Calculated properties

At the DD-r2SCANH level, MgBeSiO4 (space group I-4) shows an excess of the smallest direct bandgap over the fundamental bandgap at the DD-r2SCANH level of 0.50 eV.